According to r²SCAN, ScNbCo4 [F-43m] has a d(log moment)/d(log volume) of 1.79 and a bulk modulus (K) of 173 GPa.